Computed values

| formula | symmetry | case | functional | result |
|---|---|---|---|---|
| Ti$_{3}$Sn | Pmmn | - | r2SCAN | D(E$_{F}$) 0.55 per eV per atom |
| ordered ScTa$_{0.5}$Nb$_{0.5}$O$_{4}$ | Pnc2 | biaxially strained by +2.4% in the (001) plane | HSE06 | computed minimum direct energy gap 4.417 eV |
| kappa-Zr$_{9}$Mo$_{4}$Fe | - | - | r2SCAN | site-resolved magnetic moment (Fe) 1.31 Bohr magnetons |
| CrFeIr6 | P4/mmm | - | r2SCAN | total magnetic moment per atom 0.28 μ_B/atom |